Computed values

Ba3SnO5 in P-43m by MS2 → conventional cell volume (9 atoms) 185.9 Å³
MoCu intermetallic in P6_3/mmc by PET-MAD-S 1.6 (machine-learned potential) → conventional cell volume (4 atoms) 60.09 Å³
BaMnO2 in P3121 by DFT-HSE06 → conventional cell volume (12 atoms) 212.5 Å³
potassium lithium zinc sulfide KLiZnS2 in I-4m2 by DFT-PBEsol → conventional cell volume 198.2 Å³, number of formula units Z 2
sodium thallium neptunium sulfide Na2TlNpS4 in P2/m by DFT-r2SCAN → conventional cell volume 195.0 Å³, number of atoms in the cell 8
Co2Fe4GeSi in P-4m2 by DFT-r2SCAN → conventional cell volume 89.20 Å³, number of formula units Z 1
Ga3InTeSe3 in P3m1 by PET-OMAD-S+D3(BJ) (machine-learned potential) → conventional cell volume 202.1 Å³, number of formula units Z 1
Cs4OBrI in I4mm by DFT-PBEsol → conventional cell volume 608.1 Å³, number of atoms in the cell 14
KMgBi intermetallic in P4/nmm by PW91 → conventional cell volume (6 atoms) 207.1 Å³
cubic V2MnO4 by r2SCAN+D3 (remark: D3 may have made this false) → conventional cell volume (Z = 8) 600.9 Å³, volume per atom 10.73 Å³
Ta5Mn4Ni intermetallic in P4/mmm by MACE-MPA-0 (machine-learned potential) → conventional cell volume 143.4 Å³, number of atoms in the cell 10
Ga2Li2SeTe3 in C2 by DFT-HSE06 → conventional cell volume 450.9 Å³, number of atoms in the cell 16, volume per atom 28.18 Å³